Simulation summary

* trigonal Ga₅AlN₆ (space group P31m): MACE-MPA-0 (machine-learned potential) volume of the conventional unit cell 138.2 Å³, number of formula units Z 1